Simulation summary

formula  space group  functional  result
C4H12O3P2  C2/c, no. 15  r2SCAN+rVV10  max. phonon frequency 3162 1/cm; phonon band center 1163 1/cm; Debye temperature from the mean lattice vibrational frequency 2231 K; maximum phonon gap 1540 1/cm; ZPE 216.3 meV per atom; constant-volume specific heat (Cv, 298 K) 1.25 kJ/(kg K)
Sc6SbAs2Se3  C2/m, no. 12  r2SCAN  antimony electric field gradient (Vzz) -0.95 ×10²¹ V/m²; quadrupole asymmetry parameter for antimony 0.65; magnitude of CQ(Sb) 12.5 MHz; highest nuclear quadrupole resonance frequency of antimony 3.51 MHz; arsenic electric field gradient (Vzz) 0.49 ×10²¹ V/m²; quadrupole asymmetry parameter for arsenic 0.65